DFT results

Compound & Space group & Case & Functional & Remark & Result \\
\hline
4H-silicon carbide & P6$_3$mc, No. 186 & Sc-vacancy pair (ScSi–VSi) & hybrid DFT (HSE06) & Sc_Si–v_Si(-2) can rearrange into a lower defect; Sc_Si–v_Si(-3) can rearrange into a lower defect; Sc_Si–v_Si can rearrange into a lower defect & (−2/−3) thermodynamic transition level above the valence band edge 2.61 eV; (−2/−3) thermodynamic transition level below the conduction band edge 0.53 eV \\
TiNaF$_4$ & Pbcn, No. 60 & - & r²SCAN+U & - & average spin moment per Ti atom including induced moments 1 μB \\
Al$_3$AgCo$_2$ & P4/mmm, No. 123 & - & PBEsol+DMFT & - & long-time d-shell moment in the paramagnet (maximum over sites) 0.212 μB; maximum short-time (τ = 0) d-shell moment 1.321 μB; effective mass enhancement 1.375 \\
K2FeP2O7 & P-421m & - & r²SCAN+U and HSE06 & - & ε$_{inf}$ 2.36; ε$_{ionic}$ 3.23; optical index n 1.54; n$_{max}$ − n$_{min}$ 0.050; electronic zero-frequency reflectivity R(0) 0.045; α$_{el}$ 13.5 Å³ per formula unit \\
BiCl$_2$F & Immm, No. 71 & - & r²SCAN+rVV10 & - & electron effective mass parallel to the layers 0.52 m_e; electron DOS mass m$_{de}$ 2.9 m_e; effective conduction band density of states (300 K) 1.3e+20 cm⁻³; ΔE to next CB 0.87 eV; effective mass (holes) 1.4 m_e; intralayer hole effective mass 0.95 m_e \\
fluorite-type In$_2$Au & - & - & SCAN+rVV10 & - & density of states within about 0.2 eV of the Fermi energy 0.281 states/eV per atom; mean carrier speed at the Fermi energy 12.95 10⁵ m/s \\
P6$_3$/mmc Co(0001)/R$\bar{3}$m B(10$\bar{1}$1) interface & - & - & r²SCAN+rVV10 & - & minimum distance across the interface d$_{min}$ 2.10 Å; dipole-induced potential shift at the interface 0.210 eV \\
ZrNi$_3$/AlGaSb$_2$(001) interface & - & - & DFT (r2SCAN) & - & interface energy 0.75 J m-2 \\
Ti$_5$Rh$_4$Ru & P4/mmm, No. 123 & - & DFT (r2SCAN) & - & lattice constant a 3.130 Å; lattice constant c 14.98 Å; density ρ 8.512 g cm⁻³; mean nearest-neighbor separation 2.667 Å \\
AuTi$_2$ & I4/mmm, No. 139 & - & DFT (r2SCAN) & metallic, and in good metals electrons carry most of the heat & B/G ratio 2.48; longitudinal wave speed c$_L$ 4.87 km/s; shear wave velocity 2.49 km/s; mean sound velocity v$_m$ 2.79 km/s; Debye temperature (Θ$_D$) 324 K; minimum lattice thermal conductivity 0.83 W/(m·K) \\
Lu$_5$Si$_3$/Si(111) interface & - & - & r²SCAN with HSE06 band edges & - & Schottky barrier to the conduction band 0.177 eV; Schottky barrier to the valence band 0.942 eV \\
AlCoTaLi (110) & F$\bar{4}$3m, No. 216 & 4.2 Å film & DFT (PBEsol) & - & electron work function 3.39 eV \\
CsGaSe3 & Cc & - & DFT (PBEsol) & - & electron effective mass m* 0.76 m_e \\
In$_4$CdAs$_4$Te & I$\bar{4}$, No. 82 & - & r²SCAN+rVV10 & - & B$_0$ 55 GPa \\
TaLiCs$_2$O$_4$ (012) & Pca2$_1$, No. 29 & - & DFT (r2SCAN) & - & surface energy γ 0.24 J m-2 \\
WTiP & P$\bar{6}$2m, No. 189 & - & DFT (r2SCAN) & - & worst-axis ρ$_{0λ}$ 39.3 ×10⁻¹⁶ Ω m² \\
TaNSe & R$\bar{3}$m, No. 166 & - & r²SCAN+rVV10 & - & mean Ta on-site force constant 325 N/m; mean N on-site force constant 267 N/m; mean Se on-site force constant 149 N/m \\
I4mm Pb2ZrTiO6(110) [perovskite (100)] on F-43m BeTe(100) & - & - & r²SCAN+rVV10 & - & minimum distance across the interface d$_{min}$ 1.55 Å \\
Ga$_2$Na$_2$SSe$_3$ & C2, No. 5 & - & DFT (PBEsol) & - & calculated width of the largest electronic gap close to E$_F$ 1.934 eV; calculated E$_{LUMO}$ − E$_{HOMO}$ 1.934 eV \\
Cd$_2$MgSTe$_2$ (010) & Imm2, No. 44 & 19.9 Å film & TM & - & surface ionization potential (IP) 5.52 eV \\
Ra2CuO2Br & R-3m & - & r²SCAN with spin–orbit coupling & - & valence-band spin-splitting energy 0.00 meV; spin-splitting coefficient α$_{VB}$ 0.00 eV Å; conduction-band spin splitting Δ$_c$ 0.00 meV; conduction-band spin-splitting coefficient α 0.00 eV Å \\
SiTeSe & I4$_1$/acd, No. 142 & - & r²SCAN+rVV10 & - & magnetic moment 0.00 μ_B/atom \\
melt-quenched amorphous Ge$_{13}$Te$_{69}$Se$_{18}$ & - & - & r²SCAN with HSE06's shift & a learned potential made the glass; this method failed a lab check: Tauc gap, between like materials & calculated optical band gap (Tauc) 0.580 eV \\
Sb$_3$AsTe$_6$ & P2$_1$/m, No. 11 & - & r²SCAN+rVV10 shifted to the HSE06 gap & - & n$_∞$ 5.11; ε$_{inf}$ 26.2; RI at 589 nm 4.94; optical birefringence (λ → ∞) 1.047; optical birefringence at 589 nm 1.033; photon energy hν at the 1 per micron onset of direct absorption 0.55 eV \\